Simulation summary

tetragonal Ti₄NiAu (P4/mmm, no. 123) by PBEsol => unit cell volume 92.06 Å³, number of formula units Z 1
MoSi2-type Hf2Cu (I4/mmm) by PBE => volume of the conventional unit cell 113.2 Å³, number of formula units Z 2
monoclinic ordered Zr₀.₅Ti₀.₅Se₂ (P2/m, no. 10) by r²SCAN+rVV10 => unit-cell volume (6 atoms) 143.1 Å³
hexagonal ZrAgIn (P6₃/mmc, no. 194) by r²SCAN => cell volume 122.6 Å³, number of formula units Z 2
cubic Cd₆HfO₈ (Fm3̄m, no. 225) by HSE06 => cell volume 828.6 Å³, number of atoms in the cell 60
tetragonal CsNa₂TaS₄ (I4̄2m, no. 121) by r²SCAN => unit cell volume (16 atoms) 474.2 Å³
trigonal Al₅BP₆ (P31m, no. 157) by vdW-DF2 => unit-cell volume 244.2 Å³, number of formula units Z 1
orthorhombic K₂ZrO₃ (Cmmm, no. 65) by MACE-MPA-0 (machine-learned potential) => conventional cell volume (Z = 2) 199.0 Å³
orthorhombic MoRuP (Pnma, no. 62) by r²SCAN => unit cell volume (12 atoms) 161.9 Å³
tetragonal Sr₂RhPd₄Sb₃ (P4̄m2, no. 115) by r²SCAN => unit cell volume 220.2 Å³, number of formula units Z 1
tetragonal BaFe₂PAs (I4mm, no. 107) by r²SCAN => unit cell volume 185.9 Å³, number of formula units Z 2
H₄NI phase III by r²SCAN+D3(BJ) => unit-cell volume 160.4 Å³, number of atoms in the cell 12, volume per atom 13.37 Å³
monoclinic NaNiO₂ (P2₁/c, no. 14) by PBEsol => cell volume V 78.15 Å³, number of atoms in the cell 8
Ra2PaSbO6 (R3) by r²SCAN => volume of the unit cell (hexagonal axes) 531.9 Å³, number of formula units Z 3
InNaO (P4/mmm) by RPBE => cell volume 55.44 Å³, number of atoms in the cell 3
monoclinic Na₂Mg₃SnAs₄ (Cm, no. 8) by r²SCAN+rVV10 => cell volume V 479.0 Å³, number of formula units Z 2, volume per atom 23.95 Å³